VWGe2Si2 (Cmmm); DFT (PBE); cell volume: 170.5 Å³; number of formula units Z: 2
SrCa3Ru2Ga2 (Cm); HSE06 hybrid DFT; cell volume (32 atoms): 957.2 Å³
cubic HgZnAs (F-43m); LAK; cell volume (Z = 4): 291.5 Å³
hexagonal Ti4AuAsN2 (P-6m2); r2SCAN meta-GGA; cell volume (Z = 1): 104.7 Å³; volume per atom: 13.09 Å³
ZrAuGa (P63/mmc); PET-OMAD-S (machine-learned potential); cell volume (Z = 2): 106.5 Å³
triclinic CuZn8Ta15N32 (P1); r2SCAN meta-GGA; cell volume: 662.5 Å³; number of formula units Z: 1
hexagonal RuB (P63/mmc); r2SCAN meta-GGA; cell volume (4 atoms): 40.32 Å³
DyTl2In (P4/mmm); r2SCAN meta-GGA; cell volume: 102.6 Å³; number of formula units Z: 1
tetragonal LaNi2P2 (I4/mmm); PET-OMat-S (machine-learned potential); cell volume (10 atoms): 155.7 Å³; volume per atom: 15.57 Å³
CuAu-type In0.5Ga0.5P; DFT (PBEsol); cell volume: 90.69 Å³; number of atoms in the cell: 4; volume per atom: 22.67 Å³
rhombohedral Pb2HgSnS4 (R-3m); r2SCAN meta-GGA; cell volume (hexagonal axes): 590.6 Å³; number of formula units Z: 3; volume per atom: 24.61 Å³
tetragonal ordered Hf0.2Zr0.8N (I4/mmm); DFT-LDA; cell volume: 231.0 Å³; number of atoms in the cell: 20
tetragonal FeCoPd2As2 (P-4m2); DFT (PBEsol); cell volume (Z = 1): 80.86 Å³
ThCr2Si2-type BaPd2As2 (I4/mmm); MACE-MPA-0 (machine-learned potential); cell volume (10 atoms): 216.5 Å³
ZrTi2C (P63/mmc); DFT (PBEsol); cell volume: 121.0 Å³; number of atoms in the cell: 8; volume per atom: 15.13 Å³
cubic Pd2CuAs (Fm-3m); SCAN; cell volume: 225.8 Å³; number of atoms in the cell: 16
orthorhombic K2ZnSi2O6 (C2221); r2SCAN meta-GGA; cell volume: 627.0 Å³; number of formula units Z: 4
orthorhombic HfO2 (Pmn21); HSE06 hybrid DFT; cell volume (Z = 2): 65.69 Å³
LiCd2InS4 (C2/m); HSE06+D3; cell volume (32 atoms): 721.3 Å³
As (Pm-3m); DFT (PBEsol); cell volume (1 atom): 19.54 Å³
tetragonal WRu2Ga (P4/mmm); PET-OMat-S (machine-learned potential); cell volume (Z = 1): 57.60 Å³
trigonal BaTiAs2O8 (P-3); rMS-RPBEl; cell volume: 185.9 Å³; number of atoms in the cell: 12
monoclinic Ta2NiAs (P21/m); r2SCAN+rVV10; cell volume: 120.2 Å³; number of formula units Z: 2
tetragonal Sr2NiSn2O7 (P-421m); PBE+U; cell volume (Z = 2): 403.2 Å³